r²SCAN predicts that Ta4GaC2S (P-6m2) has a modulus of rigidity (G) of 113 GPa, a Young modulus of 287 GPa, a Poisson ratio of 0.27, a volumetric mass density of 12.7 g cm⁻³, a bulk modulus −V(∂P/∂V) of 207 GPa and an AU of 0.61. r²SCAN gives CaAu2In (P63/mmc) a modulus of rigidity (G) of 30.2 GPa, a Young modulus of 80.2 GPa, a Poisson ratio of 0.33, a volumetric mass density of 10.3 g cm⁻³, a bulk modulus −V(∂P/∂V) of 76.4 GPa and an AU of 0.09. r²SCAN predicts that Y2AgGe2 (P4/mbm) has a modulus of rigidity (G) of 50.3 GPa, a Young modulus of 126 GPa, a Poisson ratio of 0.25, a volumetric mass density of 6.59 g cm⁻³, a bulk modulus −V(∂P/∂V) of 83.9 GPa and an AU of 0.67. r²SCAN predicts that YMg3Ag2 (P6/mmm) has a modulus of rigidity (G) of 29.3 GPa, a Young modulus of 75.4 GPa, a Poisson ratio of 0.29, a volumetric mass density of 4.83 g cm⁻³, a bulk modulus −V(∂P/∂V) of 57.9 GPa and an AU of 0.17.